## Gd2LaOSn [P4/mmm]
WC results
remark: not the ground state
net magnetic moment: 14.23 μB/formula unit

## AsGe8Sb15Zn8 [C2]
HSEsol results
magnetic moment per formula unit: 0.00 μB